Simulation summary

Compound; Space group; Functional; Energy above hull [meV/atom]; Cohesive energy [eV/atom]; States at Fermi level [per eV per atom]; Unenhanced Sommerfeld coefficient [mJ/(mol K²)]; Density [g/cm³]
Sr₂Pd₂Zn; Immm, orthorhombic; r2SCAN; 0.0; 3.26; 0.46; 5.45; 6.27
V4CSe5; C2/m; r2SCAN; 181; 4.66; 0.25; 5.9; 5.66